DFT results

## orthorhombic CsMg<sub>3</sub>CdAs<sub>3</sub> (space group Pmm2)
MACE-MPA-0 (machine-learned potential) results
unit cell volume (Z = 1): 222.9 Å³

## ZnTiN2 (space group Pna21)
r2SCAN meta-GGA results
unit cell volume: 191.8 Å³
number of formula units Z: 4
volume per atom: 11.99 Å³

## monoclinic AlBiO<sub>2</sub> (space group C2/m)
MACE-MPA-0 (machine-learned potential) results
unit cell volume (8 atoms): 112.6 Å³

## hexagonal Sc<sub>2</sub>GeTe (space group P6<sub>3</sub>/mmc)
r2SCAN meta-GGA results
unit cell volume: 187.3 Å³
number of atoms in the cell: 8

## LiAuO2 (space group C2/m)
r2SCAN meta-GGA results
unit cell volume: 98.56 Å³
number of formula units Z: 2

## Ge2Sb2STe4 (space group Cm)
GGA-PBE results
unit cell volume (18 atoms): 557.0 Å³

## tetragonal RbKMgH<sub>4</sub> (space group I4mm)
GGA-PBEsol results
unit cell volume (14 atoms): 226.0 Å³
volume per atom: 16.14 Å³

## tetragonal Ni<sub>4</sub>Be<sub>2</sub>GeSi (space group P4/mmm)
r2SCAN meta-GGA results
unit cell volume: 81.20 Å³
number of formula units Z: 1